DFT results

Q: What does r2SCAN give for Hf2Pd2Cu2InGa [P-4m2]?
A: The absorption cross section per particle volume (C_abs/V) for a small sphere immersed in water, 400 to 700 nm is 16 μm²/μm³ and the absorption cross section per particle volume (C_abs/V) for a small sphere immersed in water, 700 to 1350 nm is 4.9 μm²/μm³.